Calculated properties

tetragonal Al1 As1 Ga2 P2 (space group I-4m2) was studied in GFN1-xTB (tight binding) (remark: without LO-TO splitting), where its maximum zone-center phonon frequency (no LO-TO splitting) equals 370 cm⁻¹.
C24H24B2O6 (space group P-1) was studied in r2SCAN+rVV10, where its electron effective mass at 12° from the b axis equals 2.1 m_e and its electron effective mass m* along a direction tilted 12° from the reciprocal axis a* equals 8.8 m_e.
Within r2SCAN+rVV10, C10H14N2O8P2Zn2 (space group P21/c) is found to have a ratio of bulk modulus to shear modulus of 2.98, a longitudinal acoustic velocity of 3.98 km/s, a v_t of 1.91 km/s, an average speed of sound of 2.15 km/s, a Debye temperature T_D of 296 K and a minimum phonon thermal conductivity of 0.92 W/(m·K).
hexagonal Ba1 Pt5 (space group P6/mmm) was studied in PBEsol+SOC, where its λ_e-ph equals 0.27, its relative contribution of the three lowest phonon branches to λ equals 32 %, its T_c equals 0.00 K, its anisotropic superconducting transition temperature equals 0.00 K, its γ (with electron-phonon mass enhancement) equals 8.4 mJ/(K² mol of formula units) and its density of states at the Fermi level for both spins equals 0.47 per eV per atom.
BaCaSi4 (space group Pbam) was studied in r²SCAN, where its plasma energy equals 2.61 eV, its Fermi-surface rms average of v_F equals 3.79 ×10⁵ m/s, its figure of merit ρ_0λ equals 30.2 ×10⁻¹⁶ Ω m², its ω_p,min equals 1.81 eV, its maximum plasma energy ħω_p equals 3.15 eV and its resistivity–mean free path product along the best axis equals 22.4 ×10⁻¹⁶ Ω m².
Within r2SCAN+SOC, monoclinic Bi2 Ca2 O2 S3 (space group C2/m) is found to have a thermopower of the undoped material at 900 K assuming DOS-proportional scattering of 354 μV/K.
monoclinic In3 Mg2 Mn1 S8 (space group C2/m) was studied in r²SCAN, where its rms vibrational amplitude of Mg in the a direction at 298 K equals 0.103 angstrom, its square root of the b-axis mean-square displacement of Mg at 298 K equals 0.106 angstrom, its u_rms,∥c(Mg, 298 K) equals 0.102 angstrom, its rms vibrational amplitude of Mn in the a direction at 298 K equals 0.105 angstrom, its square root of the b-axis mean-square displacement of Mn at 298 K equals 0.093 angstrom and its u_rms,∥c(Mn, 298 K) equals 0.088 angstrom.
orthorhombic Ag8 Sr3 (space group Immm) was studied in r²SCAN, where its luminous transmittance T_lum for a 10 nm thin film equals 42 %, its bandwidth of hyperbolic dispersion equals 0.00 eV and its mean interband ε″ (800–2500 nm) equals 31.